{"formula": "IrVO5", "sg": "C2/c", "xc": "r2SCAN", "cell volume (28 atoms) [Å³]": 366.5}
{"formula": "Mg4Sn3S7", "sg": "#44", "xc": "HSE06", "cell volume (Z = 2) [Å³]": 585.5}
{"formula": "LaCu2Ag3", "sg": "#191", "xc": "PBEsol", "unit cell volume (6 atoms) [Å³]": 110.3}
{"formula": "monoclinic Ba2BiTaO6", "xc": "SevenNet-l3i5 (machine-learned potential)", "unit cell volume (20 atoms) [Å³]": 324.8}